Simulation summary

| Compound | Symmetry | Functional | Result |
|---|---|---|---|
| Cs2AgBr2F2 | Cmce | r²SCAN+rVV10 | nearest neighbours (Ag–F) 2.11 Å; nearest neighbours (Ag–Br) 2.60 Å; nearest neighbours (Cs–F) 3.12 Å |
| Sr2PdPt | Fm-3m | r2SCAN | nearest neighbours (Sr–Pd) 3.18 Å; nearest neighbours (Sr–Pt) 3.18 Å |
| Mg4Ga5Al2 | P2/m | r2SCAN | nearest neighbours (Al–Al) 2.64 Å; nearest neighbours (Ga–Al) 2.68 Å; nearest neighbours (Ga–Ga) 2.73 Å; nearest neighbours (Mg–Ga) 2.89 Å |
| YAlSn2 | P4/mmm | r2SCAN | nearest neighbours (Al–Sn) 3.21 Å; nearest neighbours (Y–Sn) 3.21 Å |